First-principles data

Within Boltzmann equation in PBEsol, irarsite (IrAsS) in P2₁3 (temperature: 300) is found to have a mean lattice thermal conductivity in PBEsol at 300 K of 39.9 W/(m K).